Simulation summary

We ran DFT (PBEsol) on LaCeCoNiN (Imma) and found that its density of states within about 0.4 eV of the Fermi energy is 1.977 states/eV per atom, its spin polarization P close to the Fermi level is 25.21 %, its largest local magnetic moment (spin contribution) is 0.352 Bohr magnetons and its energy relative to the composition-weighted average of La₂CoNiN and Ce₂CoNiN in their P4/mmm forms is 19.41 meV per atom.
We ran AM05 on Ca3IrSn3 (P-1) and found that its density of states within about 0.4 eV of the Fermi energy is 0.458 states/eV per atom.
When a neutral Au interstitial in Ca3Au4Zn2In2 (P-3m1) (33-atom cell) is calculated with DFT (r2SCAN), the density of states within about 0.4 eV of the Fermi energy is 0.420 states/eV per atom.
When NbS₈TaW₂ (P3m1) is calculated with DFT (r2SCAN), the density of states within about 0.4 eV of the Fermi energy is 0.336 states/eV per atom.
When a neutral magnesium-on-zinc antisite defect in Mg₈SrZn₄ (C2/m) (26-atom simulation cell) is calculated with HISS (remark: doubtful), the density of states within about 0.4 eV of the Fermi energy is 0.317 states/eV per atom.
When AsCoV (Pnma) is calculated with PBEsol+SOC, the density of states within about 0.4 eV of the Fermi energy is 0.916 states/eV per atom, the largest local magnetic moment (spin contribution) is 0.613 Bohr magnetons and the maximum absolute m_orb over all atomic sites is 0.003 Bohr magnetons.
We ran r²SCAN+rVV10 on a neutral Mo vacancy in TaMo2SnS8 (P-6m2) (36-atom cell) and found that its density of states within about 0.4 eV of the Fermi energy is 0.243 states/eV per atom.
We ran DFT (r2SCAN) on GeTiZr (P4/nmm) and found that its density of states within about 0.4 eV of the Fermi energy is 0.835 states/eV per atom and its maximum zone-centre phonon frequency ω_max of the modelled cell is 272.4 1/cm.
We ran AM05 on a sheet of TaSnSSe3 and found that its density of states within about 0.4 eV of the Fermi energy is 0.331 states/eV per atom.
We ran r²SCAN+D3(BJ)-ATM on a tin atom occupying a niobium lattice site in F₆Na₂Nb (P4₂/mnm) (substitution level 1/4) and found that its density of states within about 0.4 eV of the Fermi energy is 0.651 states/eV per atom.
We ran DFT (r2SCAN) on LiTe₂V (P6̄m2) and found that its density of states within about 0.4 eV of the Fermi energy is 0.596 states/eV per atom and its ΔE relative to the P63/mmc configuration is 123.4 meV per atom.
We ran DFT (r2SCAN) on the neutral tellurium vacancy in C₂TeY₄ (P2₁/m) (28-atom simulation cell) and found that its density of states within about 0.4 eV of the Fermi energy is 0.535 states/eV per atom.
We ran hybrid DFT (HSE06) on CNSiTi₃ (P3̄m1) and found that its density of states within about 0.4 eV of the Fermi energy is 0.251 states/eV per atom.
We ran hybrid DFT (HSE06) on a neutral Ca vacancy (5-fold site) in Ca4AuAg2 (R-3m) (28-atom cell) and found that its density of states within about 0.4 eV of the Fermi energy is 0.550 states/eV per atom.
When Li substituting for Cu (site 1 of 4) in Cu10Sn3 (P63/m) (1 in 20) is calculated with DFT (PBEsol), the density of states within about 0.4 eV of the Fermi energy is 0.223 states/eV per atom.
We ran r²SCAN+rVV10 on a neutral S vacancy (site 2 of 3) in Mo2V2S3Te5 (P3m1) (36-atom cell) and found that its density of states within about 0.4 eV of the Fermi energy is 0.190 states/eV per atom, its spin polarization P close to the Fermi level is 4.29 %, its net spin magnetisation per cell is 7.877 Bohr magnetons and its largest local magnetic moment (spin contribution) is 1.713 Bohr magnetons.
When LaZn3Si (Fmm2) is calculated with DFT (r2SCAN), the density of states within about 0.4 eV of the Fermi energy is 0.273 states/eV per atom.
When As8Te3 (R-3m) (-4.5% biaxial strain in the (0001) plane, other dimensions held) is calculated with BEEF-vdW, the density of states within about 0.4 eV of the Fermi energy is 0.257 states/eV per atom.
When a neutral Mo vacancy (site 6 of 7) in W2Mo13 (P-1) (30-atom cell) is calculated with hybrid DFT (HSE06), the density of states within about 0.4 eV of the Fermi energy is 0.480 states/eV per atom.
When C₈MoSi₆Ti (R3m) is calculated with OFR2, the density of states within about 0.4 eV of the Fermi energy is 0.151 states/eV per atom.
When RuSi₂TiV (Pmc2₁) is calculated with vdW-DF-cx, the density of states within about 0.4 eV of the Fermi energy is 0.859 states/eV per atom.
We ran r²SCAN+rVV10 on the neutral copper vacancy in Al₃Cu₃Ni₂ (P6̄2m) (24-atom simulation cell) and found that its density of states within about 0.4 eV of the Fermi energy is 0.326 states/eV per atom.
When BaMoSe₃W₂ (P2₁/m) is calculated with WC, the density of states within about 0.4 eV of the Fermi energy is 0.434 states/eV per atom.
When AlAu (Cmcm) is calculated with DFT (r2SCAN), the density of states within about 0.4 eV of the Fermi energy is 0.237 states/eV per atom.